At the r2SCAN level, orthorhombic TlLaO₃ (space group Pnma) shows a calculated density of 8.55 g/cc, an energy above the convex hull of competing phases of 42 meV per atom and a cohesive energy of 5.12 eV per atom. According to r2SCAN, orthorhombic TlSn₂Te₃ (space group Immm) has a calculated density of 7.00 g/cc, an energy above the convex hull of competing phases of 26 meV per atom, a cohesive energy of 2.84 eV per atom and a Fermi-level density of states of 0.49 per eV per atom. At the r2SCAN level, cubic Cu₇AgP₄ (space group P4̄3m) shows a calculated density of 6.641 g/cc, an average nearest-neighbor distance ⟨dNN⟩ of 2.364 Å, a lattice parameter a of 5.531 Å, a mean nearest-neighbour (NN) distance of copper for a coordination number of 4 of 2.383 Å and a mean nearest-neighbour (NN) distance of silver for a coordination number of 4 of 2.490 Å. According to r2SCAN, monoclinic Hg₂As₃P (space group Pm) has a calculated density of 6.80 g/cc, a cohesive energy of 2.09 eV per atom and a Fermi-level density of states of 0.11 per eV per atom.